First-principles data

cobalt tantalum selenide (Co2Ta11Se8) (Pnnm, orthorhombic) was studied in r2SCAN meta-GGA, where its energy above hull equals 2 meV/atom, its cohesive energy equals 6.21 eV/atom, its states at Fermi level equals 0.42 per eV per atom, its unenhanced Sommerfeld coefficient equals 21.0 mJ/(mol K²), its density equals 11.21 g/cm³ and its formation energy with spin-orbit coupling equals -0.632 eV/atom.